Computed values

AgTi5 (space group P-6m2) by DFT (r2SCAN) -> unit cell volume 103.6 Å³, number of formula units Z 1
ordered In0.25Ga0.75N (space group P3m1) by GFN1-xTB (tight binding) -> unit cell volume (8 atoms) 111.4 Å³
Ba3Sr3Pb2S2 (space group P-4m2) by DFT-PBE -> unit cell volume 410.7 Å³, number of formula units Z 1
C2H4Sb4 (space group Cc) by DFT (LDA) -> unit cell volume (Z = 4) 753.2 Å³, volume per atom 18.83 Å³
NbGe2 (space group P6_422) by DFT-PBEsol -> unit cell volume 142.9 Å³, number of atoms in the cell 9
RbRaAs (space group F-43m) by DFT (r2SCAN) -> unit cell volume 530.4 Å³, number of atoms in the cell 12
Ta6Cr3Co3C2 (space group Imm2) by DFT-PBE -> unit cell volume 740.9 Å³, number of formula units Z 4, volume per atom 13.23 Å³
Pt3HgCd2 (space group Cmcm) by DFT (r2SCAN) -> unit cell volume (24 atoms) 412.8 Å³, volume per atom 17.20 Å³
CaFeO2 (space group P4/mmm) by DFT-PBE -> unit cell volume (4 atoms) 47.60 Å³, volume per atom 11.90 Å³
Ca2GaGe (space group Amm2) by PET-MAD-S 1.6 (machine-learned potential) -> unit cell volume (8 atoms) 203.5 Å³
CdHgZn2Se4 (space group P3m1) by PET-OMAD-S (machine-learned potential) -> unit cell volume (8 atoms) 202.7 Å³
TlInSn2Bi2 (space group P1) by DFT-PBEsol -> unit cell volume (24 atoms) 681.2 Å³
Sb2SSe2 (space group C2/m) by optB88-vdW -> unit cell volume (10 atoms) 266.9 Å³
Co2Ni (space group P4/nmm) by MACE-MPA-0 (machine-learned potential) -> unit cell volume (6 atoms) 65.52 Å³
Ta4W4CuRu (space group Cmmm) by MACE-MPA-0 (machine-learned potential) -> unit cell volume 326.2 Å³, number of atoms in the cell 20
Mn2Au3Al (space group P4mm) by DFT (r2SCAN) -> unit cell volume (6 atoms) 99.16 Å³
WCo (space group Pmma) by hybrid DFT (HSE06) -> unit cell volume (Z = 2) 50.64 Å³
hcp Au (space group P6_3/mmc) by MACE-MPA-0 (machine-learned potential) -> unit cell volume 36.19 Å³, number of atoms in the cell 2
CdTiO3 (space group R3c) by DFT-PBE -> unit cell volume (hexagonal axes) 351.6 Å³, number of atoms in the cell 30
orthorhombic MnCoSi by r2SCAN+rVV10 -> unit cell volume 142.6 Å³, number of atoms in the cell 12, volume per atom 11.88 Å³
Y2AuO2 (space group I4/mmm) by MACE-MPA-0 (machine-learned potential) -> unit cell volume 185.7 Å³, number of atoms in the cell 10
ZrWCSi (space group R3m) by SOGGA11 -> unit cell volume (hexagonal axes) 178.3 Å³, number of atoms in the cell 12
ordered Ga0.25In0.75As (space group R3m) by DFT (LDA) -> unit cell volume (hexagonal axes, 24 atoms) 637.5 Å³
Ti3RhC2 (space group P6_3/mmc) by DFT (r2SCAN) -> unit cell volume (Z = 2) 142.3 Å³, volume per atom 11.86 Å³
In2Te2BrI (space group Cm) by rVV10 -> unit cell volume 451.7 Å³, number of formula units Z 2
Ca2Ga3Ge (space group Pmm2) by r2SCAN+rVV10 -> unit cell volume (Z = 1) 133.9 Å³
Hf5ZrN6 (space group P4/mmm) by DFT-PBEsol -> unit cell volume (12 atoms) 136.8 Å³
perovskite RbCoF3 by RPBE -> unit cell volume (5 atoms) 77.70 Å³
MnFe2Al (space group I4/mmm) by SevenNet-0 (machine-learned potential) -> unit cell volume 91.82 Å³, number of atoms in the cell 8, volume per atom 11.48 Å³
TiMoCN (space group I-4m2) by PET-MAD-S 1.6 (machine-learned potential) -> unit cell volume (16 atoms) 159.2 Å³
ZnSnN2 (space group P2_1/c) by SevenNet-l3i5 (machine-learned potential) -> unit cell volume (16 atoms) 233.7 Å³
PbGe3 (space group P-4m2) by PET-OMat-S (machine-learned potential) -> unit cell volume 114.2 Å³, number of formula units Z 1